{"compound": "a-Si15Al14.3Zr6.4O64.3", "method": "r2SCAN with HSE06's shift", "remark": "a learned potential made the glass", "calculated Tauc gap energy ET [eV]": 5.753, "refractive index n at λ = 633 nm": 1.647}
{"compound": "a-Hf17.4Ta13.7O68.9", "method": "r2SCAN with HSE06's shift", "remark": "a learned potential made the glass", "calculated Tauc gap energy ET [eV]": 5.021, "refractive index n at λ = 633 nm": 2.065}
{"compound": "a-Hf25Si5.7Zr2.7O66.7", "method": "r2SCAN with HSE06's shift", "remark": "a learned potential made the glass", "calculated Tauc gap energy ET [eV]": 5.597, "refractive index n at λ = 633 nm": 2.016}
{"compound": "a-Zr30.8La3O66.2", "method": "r2SCAN with HSE06's shift", "remark": "a learned potential made the glass", "calculated Tauc gap energy ET [eV]": 5.064, "refractive index n at λ = 633 nm": 2.188}